Calculated properties

LaIrP2 [#166] by DFT-r2SCAN => imaginary dielectric function ε2 (interband only) at 3 eV 16, imaginary dielectric function ε2 (interband only) at 5 eV 11
HoAsSe [#62] by DFT-r2SCAN => imaginary dielectric function ε2 (interband only) at 0.5 eV 19, imaginary dielectric function ε2 (interband only) at 0.75 eV 24, imaginary dielectric function ε2 (interband only) at 1 eV 16, imaginary dielectric function ε2 (interband only) at 1.25 eV 19, imaginary dielectric function ε2 (interband only) at 1.5 eV 18, imaginary dielectric function ε2 (interband only) at 2 eV 15
Zr2Se [#58] by DFT-r2SCAN => imaginary dielectric function ε2 (interband only) at 0.5 eV 60, imaginary dielectric function ε2 (interband only) at 0.75 eV 42, imaginary dielectric function ε2 (interband only) at 1 eV 32, imaginary dielectric function ε2 (interband only) at 1.25 eV 28, imaginary dielectric function ε2 (interband only) at 1.5 eV 26, imaginary dielectric function ε2 (interband only) at 2 eV 21
CaAuZnSi2 [#119] by DFT-r2SCAN => imaginary dielectric function ε2 (interband only) at 3 eV 23, imaginary dielectric function ε2 (interband only) at 5 eV 6.6
CuPt4S8 [#166] by DFT-r2SCAN => imaginary dielectric function ε2 (interband only) at 0.5 eV 17, imaginary dielectric function ε2 (interband only) at 0.75 eV 13, imaginary dielectric function ε2 (interband only) at 1 eV 14, imaginary dielectric function ε2 (interband only) at 1.25 eV 8.0, imaginary dielectric function ε2 (interband only) at 1.5 eV 8.2, imaginary dielectric function ε2 (interband only) at 2 eV 12
Ca4Au3 [#166] by DFT-r2SCAN => imaginary dielectric function ε2 (interband only) at 0.5 eV 78, imaginary dielectric function ε2 (interband only) at 0.75 eV 64, imaginary dielectric function ε2 (interband only) at 1 eV 43, imaginary dielectric function ε2 (interband only) at 1.25 eV 22, imaginary dielectric function ε2 (interband only) at 1.5 eV 13, imaginary dielectric function ε2 (interband only) at 2 eV 5.1
hexagonal Mn3Ge [#194] by DFT-r2SCAN => imaginary dielectric function ε2 (interband only) at 3 eV 14, imaginary dielectric function ε2 (interband only) at 5 eV 10
ordered RhGa0.2Al0.8 [#123] by DFT-r2SCAN => imaginary dielectric function ε2 (interband only) at 3 eV 12, imaginary dielectric function ε2 (interband only) at 5 eV 4.9
Ni8In2P [#123] by DFT-r2SCAN => imaginary dielectric function ε2 (interband only) at 3 eV 9.6, imaginary dielectric function ε2 (interband only) at 5 eV 6.9
YAu2In3 [#26] by DFT-r2SCAN => imaginary dielectric function ε2 (interband only) at 0.5 eV 79, imaginary dielectric function ε2 (interband only) at 0.75 eV 68, imaginary dielectric function ε2 (interband only) at 1 eV 71, imaginary dielectric function ε2 (interband only) at 1.25 eV 55, imaginary dielectric function ε2 (interband only) at 1.5 eV 39, imaginary dielectric function ε2 (interband only) at 2 eV 28
Sr2Mg3AgSn4 [P-4m2] by DFT-r2SCAN => imaginary dielectric function ε2 (interband only) at 3 eV 19, imaginary dielectric function ε2 (interband only) at 5 eV 4.7
SrLaGa3 [#63] by DFT-r2SCAN => imaginary dielectric function ε2 (interband only) at 0.5 eV 18, imaginary dielectric function ε2 (interband only) at 0.75 eV 21, imaginary dielectric function ε2 (interband only) at 1 eV 23, imaginary dielectric function ε2 (interband only) at 1.25 eV 20, imaginary dielectric function ε2 (interband only) at 1.5 eV 18, imaginary dielectric function ε2 (interband only) at 2 eV 19
Cu5Sn2S7 [#5] by DFT-r2SCAN => imaginary dielectric function ε2 (interband only) at 0.5 eV 14, imaginary dielectric function ε2 (interband only) at 0.75 eV 4.0, imaginary dielectric function ε2 (interband only) at 1 eV 1.4, imaginary dielectric function ε2 (interband only) at 1.25 eV 1.1, imaginary dielectric function ε2 (interband only) at 1.5 eV 4.8, imaginary dielectric function ε2 (interband only) at 2 eV 4.8
MoZn13 [#12] by DFT-r2SCAN => imaginary dielectric function ε2 (interband only) at 0.5 eV 65, imaginary dielectric function ε2 (interband only) at 0.75 eV 46, imaginary dielectric function ε2 (interband only) at 1 eV 36, imaginary dielectric function ε2 (interband only) at 1.25 eV 34, imaginary dielectric function ε2 (interband only) at 1.5 eV 34, imaginary dielectric function ε2 (interband only) at 2 eV 30
Mg3In4Bi5 [C2/m] by r²SCAN+rVV10 => imaginary dielectric function ε2 (interband only) at 3 eV 15, imaginary dielectric function ε2 (interband only) at 5 eV 4.2
LaMoN3 [#99] by DFT-r2SCAN => imaginary dielectric function ε2 (interband only) at 3 eV 9.3, imaginary dielectric function ε2 (interband only) at 5 eV 8.9